Computed values

Compound & Theory & Remark & Optical dielectric constant & Relative permittivity ε$_r$ (static) \\
\hline
Zr$_{17.7}$Ta$_{13.4}$O$_{68.9}$ glass & r²SCAN+rVV10 & a learned potential made the glass & 4.58 & 21.5 \\
La$_{21}$Ti$_{15.8}$O$_{63.2}$ glass & r²SCAN+rVV10 & a learned potential made the glass & 4.48 & 26.0 \\